Computed values

Compound & Space group & System & Method & Remark & Result \\
\hline
cubic GaP (100)/orthorhombic BaCO$_{3}$ (101) heterojunction & - & - & r²SCAN+rVV10 with HSE06 band edges & - & VBO (GaP relative to BaCO$_{3}$) 3.39 eV; CBO (GaP relative to BaCO$_{3}$) -0.67 eV \\
BaMg$_{2}$Ge$_{2}$ & I4/mmm, tetragonal & - & r²SCAN with spin–orbit coupling & The undoped crystal's own electrons and holes change the coefficient by 10 μV/K or more up to 10²⁰ per cm³ at 300 K, up to 10²¹ at 600 K and up to 10²¹ at 900 K, and the second set's often at heavier doping and lower temperature too. Those values, of which some even have their sign reversed, hang on the overlap, and on giving electrons and holes the same relaxation time. r2SCAN can close a real gap. HSE06 gives these bands no gap & ratio of a-axis electrical conductivity to relaxation time at room temperature without doping 75 ×10¹⁸ per Ω m s; ratio of a-axis electrical conductivity to relaxation time at 600 K without doping 80 ×10¹⁸ per Ω m s; ratio of a-axis electrical conductivity to relaxation time at 900 K without doping 87 ×10¹⁸ per Ω m s; intrinsic σ/τ along c at room temperature 78 ×10¹⁸ per Ω m s; intrinsic σ/τ along c at 600 K 89 ×10¹⁸ per Ω m s; intrinsic σ/τ along c at 900 K 110 ×10¹⁸ per Ω m s \\
RbNiCr$_{2}$O$_{8}$ & P$\bar{3}$, trigonal & - & r²SCAN+U & - & energy above the convex hull 72 meV/atom; ρ 3.57 g/cm³ \\
SrRhF5 & C2/c & - & HSE & - & calculated min. direct gap 2.96 eV; calculated E$_{g}$ (with SOC) 2.93 eV \\
CoRu$_{3}$ & P$\bar{6}$m2, hexagonal & T/K = 600 & r²SCAN & metallic, and in good metals electrons carry most of the heat; by PBEsol, their part is 75 W/(m K) at 300 K; the lattice part leaves out scattering by electrons, so may be too high & a-axis lattice thermal conductivity 8.2 W/m·K; lattice thermal conductivity along the b axis 8.2 W/m·K; lattice thermal conductivity along the c axis 7.3 W/m·K \\
Sc$_{6}$GeTe$_{3}$Se$_{2}$ & C2/m, monoclinic & - & r²SCAN & - & unscreened plasma energy of the conduction electrons 3.30 eV; minimum unscreened plasma energy over polarizations 2.43 eV; energy of the lowest-lying plasmon 17.20 eV; solar-weighted absorptance of an optically thick sample 59 %; visible transmittance T$_{vis}$ at a film thickness of 10 nm 48 %; spectral width of the hyperbolic regime 0.39 eV \\
ScZr$_{4}$S$_{8}$ & R$\bar{3}$m, rhombohedral & - & r²SCAN & - & ρλ along the worst axis 45.8 ×10⁻¹⁶ Ω m² \\
ZrMo2O8 & C2/m & interstitial H & r²SCAN+rVV10 with HSE06 band edges & further charges may be stable & no-phonon line energy for hole trapping by the defect in charge state 0 3.13 eV; relaxation energy E$_{rel}$ (hole capture, initial charge 0) 1.04 eV; ⟨ħω⟩ (h⁺ capture, initial q = 0) 88 meV; lower limit on the Huang–Rhys factor for hole capture by a center of charge 0 11.9; classical activation barrier to radiationless hole capture at a centre of charge 0 1.05 eV; luminescence peak if a centre of charge 0 captures a hole radiatively 2.09 eV \\
Cu2O3 & R-3c & - & r²SCAN & - & maximum local spin magnetic moment μ$_{spin}$ within a sphere 0.83 μ_B; average spin splitting within 1 eV below the valence band maximum 0.068 eV; mean spin-splitting energy over the first 1 eV of the unoccupied bands 0.042 eV; stabilization energy of the best altermagnetic state over the best competing magnetic state 23 meV per magnetic atom \\
Na$_{3}$Ca$_{2}$RuO$_{6}$ & C2/m, monoclinic & - & r²SCAN & - & absolute value of the nuclear quadrupole coupling constant of ruthenium 20.5 MHz; highest Ru NQR frequency 6.07 MHz \\
IrNiSn$_{4}$ & P4/mmm, tetragonal & - & r²SCAN & - & V/N 20.7 A^3/atom \\
CaAg$_{6}$F$_{8}$ & R$\bar{3}$, rhombohedral & hole transport & r²SCAN with spin–orbit coupling & The undoped crystal's own electrons and holes change the coefficient by 10 μV/K or more up to 10¹⁸ per cm³ at 600 K and up to 10¹⁹ at 900 K, and the second set's often at heavier doping and lower temperature too. Those values, of which some even have their sign reversed, hang on the gap, and on giving electrons and holes the same relaxation time. r2SCAN usually makes a gap too narrow. HSE06 gives these bands a gap of 2.36 eV; The holes are so heavy that they may hop rather than move in bands, which the calculation assumes & thermopower at 900 K for a doping level of 1e+18 cm⁻³ -600 μV/K; thermopower at 900 K for a doping level of 1e+19 cm⁻³ 100 μV/K; thermopower at 900 K for a doping level of 1e+20 cm⁻³ 468 μV/K; thermopower at 900 K for a doping level of 1e+21 cm⁻³ 279 μV/K \\
La3CuSnSe7 & P63, no. 173 & (0001) plane strained biaxially by +2.4%, remaining dimensions unchanged & r²SCAN & - & calculated energy gap 1.68 eV \\
CsHg$_{5}$Cl$_{11}$ & C2/m, monoclinic & - & r²SCAN+rVV10 & - & one-dimensional rms displacement of Cs atoms at 0 K 0.053 Å; one-dimensional rms displacement of Hg atoms at 0 K 0.047 Å; one-dimensional rms displacement of Cl atoms at 0 K 0.066 Å \\
MnSnGeO$_{5}$ & C2/c, monoclinic & - & r²SCAN+U & - & V/N 12.3 A^3/atom \\
Rb5CoO2Se & P4/mmm & - & r²SCAN+rVV10 & - & absolute value of the nuclear quadrupole coupling constant of oxygen 0.515 MHz; highest O NQR frequency 0.155 MHz; EFG V$_{zz}$ (Se) -1.28 ×10²¹ V/m²; η of the EFG at Se 0.00 \\